Simulation summary

Task: estimate the r²SCAN result for Sr2Ir3PtGa4 [P-4m2].
Answer: interband ε2 (0.5 eV) 49, interband ε2 (0.75 eV) 41, interband ε2 (1 eV) 41, interband ε2 (1.25 eV) 33, interband ε2 (1.5 eV) 25 and interband ε2 (2 eV) 21

Task: estimate the r²SCAN result for Nb3W2Mo2 [R-3m].
Answer: interband ε2 (0.5 eV) 74, interband ε2 (0.75 eV) 40, interband ε2 (1 eV) 32, interband ε2 (1.25 eV) 30, interband ε2 (1.5 eV) 30 and interband ε2 (2 eV) 25

Task: estimate the r2SCAN+U+rVV10 result for RbCuBr3 [I4/mmm].
Answer: interband ε2 (0.5 eV) 22, interband ε2 (0.75 eV) 24, interband ε2 (1 eV) 9.1, interband ε2 (1.25 eV) 5.3, interband ε2 (1.5 eV) 4.4 and interband ε2 (2 eV) 2.6

Task: estimate the r²SCAN result for LaZn₂ [Fd3̄m].
Answer: interband ε2 (3 eV) 8.7 and interband ε2 (5 eV) 7.5

Task: estimate the r²SCAN result for Au₃SiBi [Pmn2₁].
Answer: interband ε2 (0.5 eV) 50, interband ε2 (0.75 eV) 50, interband ε2 (1 eV) 46, interband ε2 (1.25 eV) 45, interband ε2 (1.5 eV) 35 and interband ε2 (2 eV) 27

Q: What does r²SCAN give for CaMgIrGe₂ [I4̄m2]?
A: The interband ε2 (3 eV) is 12 and the interband ε2 (5 eV) is 8.0.

Task: estimate the r²SCAN result for Hf₂Ta₂Pd [I4/mmm].
Answer: interband ε2 (3 eV) 14 and interband ε2 (5 eV) 11

Task: estimate the r²SCAN result for Pt₇AlSi₂ [I4/mmm].
Answer: interband ε2 (0.5 eV) 53, interband ε2 (0.75 eV) 64, interband ε2 (1 eV) 32, interband ε2 (1.25 eV) 27, interband ε2 (1.5 eV) 38 and interband ε2 (2 eV) 26

Task: estimate the r²SCAN result for Ba2Zn6Ge3 [P-62m].
Answer: interband ε2 (0.5 eV) 5.1, interband ε2 (0.75 eV) 11, interband ε2 (1 eV) 26, interband ε2 (1.25 eV) 19, interband ε2 (1.5 eV) 17 and interband ε2 (2 eV) 26

Q: What does r²SCAN give for Ba2Pd3In [R-3m]?
A: The interband ε2 (0.5 eV) is 42, the interband ε2 (0.75 eV) is 43, the interband ε2 (1 eV) is 42, the interband ε2 (1.25 eV) is 22, the interband ε2 (1.5 eV) is 15 and the interband ε2 (2 eV) is 13.

Q: What does r²SCAN give for MgIr4B4 [P42/n]?
A: The interband ε2 (3 eV) is 15 and the interband ε2 (5 eV) is 9.7.

Task: estimate the r2SCAN+rVV10 result for Ni₅SiTe₂ [I4/mmm].
Answer: interband ε2 (0.5 eV) 29, interband ε2 (0.75 eV) 37, interband ε2 (1 eV) 23, interband ε2 (1.25 eV) 37, interband ε2 (1.5 eV) 30 and interband ε2 (2 eV) 23